1. Ac$_4$B$_4$Br$_5$ (C2/m, no. 12): r2SCAN+rVV10 N(E$_F$) with SOC 0.04 per eV per atom
2. Li$_2$GeI$_4$ (C2/m, no. 12): SCAN formation energy from the elements -1.03 eV atom⁻¹
3. ZrS(001) (P4/nmm) on BaS(100) (Fm$\bar{3}$m): r2SCAN+rVV10 with HSE06 band edges (remark: this method failed a lab check: a barrier's change between two metals on one substrate) n-SBH 0.769 eV, p-SBH 2.30 eV
4. BaSrCaBr$_6$ (P$\bar{3}$1c, no. 163): r2SCAN+rVV10 E above hull 64 meV/atom, atomization energy per atom 4.06 eV atom⁻¹, ρ 3.66 g/cm3
5. In$_{0.1875}$Ga$_{0.8125}$As$_{0.6875}$Sb$_{0.3125}$/In$_{0.1875}$Al$_{0.8125}$As$_{0.6875}$Sb$_{0.3125}$ on InP(001): HSE06 with spin–orbit coupling ΔE$_c$ (In$_{0.1875}$Al$_{0.8125}$As$_{0.6875}$Sb$_{0.3125}$ relative to In$_{0.1875}$Ga$_{0.8125}$As$_{0.6875}$Sb$_{0.3125}$) 0.699 eV, ΔE$_v$ (In$_{0.1875}$Ga$_{0.8125}$As$_{0.6875}$Sb$_{0.3125}$ relative to In$_{0.1875}$Al$_{0.8125}$As$_{0.6875}$Sb$_{0.3125}$) 0.354 eV, theoretical band gap of In$_{0.1875}$Ga$_{0.8125}$As$_{0.6875}$Sb$_{0.3125}$ 0.569 eV, theoretical band gap of In$_{0.1875}$Al$_{0.8125}$As$_{0.6875}$Sb$_{0.3125}$ 1.62 eV
6. GeSi$_2$S$_6$ (C2/c, no. 15), at 600 K: DFT-r2SCAN 50% thermal conductivity accumulation frequency 39 1/cm, 90% thermal conductivity accumulation frequency 144 1/cm
7. Sr$_2$CoSe$_4$ (P2$_1$/c, no. 14): DFT-r2SCAN ρ 5.03 g/cm3, signed distance to the hull of all other phases (positive above) 92 meV/atom, atomization energy per atom 4.04 eV atom⁻¹, density of states at the Fermi level 0.44 per eV per atom
8. KSrMg$_2$CoFe$_7$O$_{16}$ (P1, no. 1): DFT-HSE06 ρ 4.22 g/cm3, signed distance to the hull of all other phases (positive above) 55 meV/atom
9. KSr(CO$_3$)F (P$\bar{6}$m2, no. 187), free carriers (electrons): HSE06 with spin–orbit coupling Seebeck coefficient at 900 K and a carrier concentration of 1e+18 cm⁻³ -573 μV/K, Seebeck coefficient at 900 K and a carrier concentration of 1e+19 cm⁻³ -375 μV/K, Seebeck coefficient at 900 K and a carrier concentration of 1e+20 cm⁻³ -188 μV/K
10. CuHgPaTe$_3$ (P2$_1$/m, no. 11): r2SCAN+rVV10 shifted to the HSE06 gap theoretical offset of the absorption onset above the band gap 0.07 eV, coefficient of direct absorption for 589 nm light 24 per μm, ideal solar conversion efficiency of a 0.5 micron thick PV cell without phonon-assisted absorption 27.6 %
11. MoN (P6$_3$/mmc, no. 194), -0.5% uniaxial strain along [0001]: DFT-PBEsol lowest Γ-point phonon frequency excluding acoustic modes (imaginary reported as negative) 117.4 1/cm
12. Ca$_2$AuP (Amm2, no. 38): DFT-r2SCAN average Bader volume of Ca 14.1 Å³, average Bader volume of Au 33.6 Å³, average Bader volume of P 32.4 Å³
13. CaScCu$_2$Si$_2$ (P$\bar{3}$m1, no. 164): DFT-r2SCAN main component V$_{zz}$ of the EFG tensor at Si 3.24 ×10²¹ V/m², η$_Q$(Si) 0.00
14. Nb$_6$As$_5$P (P$\bar{6}$2m, no. 189): DFT-r2SCAN lowest Γ-point phonon frequency excluding acoustic modes (imaginary reported as negative) 139.3 1/cm
15. Tl$_2$MgSiS$_4$ (I$\bar{4}$2m, no. 121): vdW-DF-C09 lowest Γ-point phonon frequency excluding acoustic modes (imaginary reported as negative) 29.65 1/cm
16. Sr$_6$GeN$_2$Se (Pmn2$_1$, no. 31), temperature: 300: DFT-r2SCAN κ$_L$ along c at 300 K (r2SCAN-BTE) 1.37 W m⁻¹ K⁻¹
17. TiPd6Al (P4/mmm): DFT-r2SCAN resistivity–mean free path product along the worst axis 23.9 ×10⁻¹⁶ Ω m²
18. WOBr$_4$ (I4, no. 79): r2SCAN+rVV10 main component V$_{zz}$ of the EFG tensor at W -28.7 ×10²¹ V/m², η$_Q$(W) 0.00, main component V$_{zz}$ of the EFG tensor at O -0.045 ×10²¹ V/m², η$_Q$(O) 0.00, absolute value of eQV_zz/h at the oxygen nucleus 0.028 MHz, O NQR frequency ν$_{NQR}$ (highest line) 0.008 MHz
19. Eu$_2$B$_5$O$_9$(OH)·H$_2$O (P1, no. 1): DFT-r2SCAN net magnetic moment μ 0.67 μB/atom
20. BiB$_2$O$_4$F (P3$_2$, no. 145): DFT-r2SCAN pressure derivative of the band gap 7.2 meV/GPa, theoretical derivative of the band gap with respect to ln V -0.69 eV, theoretical direct band gap deformation potential ∂E$_g$,dir/∂ln V -2.13 eV, bulk modulus 95.1 GPa
21. orpiment (As$_2$S$_3$), Sn$_{\mathrm{As}}$, site 4e at 0.38 0.18 0.01: r2SCAN+rVV10 with HSE06 band edges (+/0) thermodynamic transition level above the valence band edge 0.67 eV, (+/0) thermodynamic transition level below the conduction band edge 2.05 eV, (0/−) thermodynamic transition level above the valence band edge 1.04 eV, (0/−) thermodynamic transition level below the conduction band edge 1.68 eV
22. Ga3TcMg2 (R-3m, #166): DFT-r2SCAN magnetization 0.037 T, P(E$_F$) 19 %
23. K$_3$GdNb$_2$O$_8$ (P$\bar{3}$m1, no. 164): DFT-r2SCAN site-resolved magnetic moment (Gd) 6.85 μ_B
24. BaYAuTe$_3$ (P2$_1$/m, no. 11): r2SCAN+rVV10 B/G 2.16, longitudinal elastic wave velocity (v$_l$) 3.01 km/s, speed of sound (transverse waves) 1.61 km/s, average speed of sound 1.80 km/s, Debye temperature θ$_D$ 167 K, lower limit of lattice thermal conductivity 0.34 W m⁻¹ K⁻¹